formula & symmetry & theory & result \\
\hline
FeCo$_2$NiN & P4/mmm & r2SCAN & g(E$_F$) 0.66 per eV per atom \\
IrIn$_2$Ga & I4$_1$/amd & r2SCAN & electron DOS effective mass 0.93 m₀; effective conduction band density of states (300 K) 2.3e+19 per cm³; energy separation to the next conduction band 0.71 eV; hole effective mass m$_p$* 0.22 m₀; hole density-of-states effective mass 0.68 m₀; valence-band effective DOS at 300 K 1.4e+19 per cm³ \\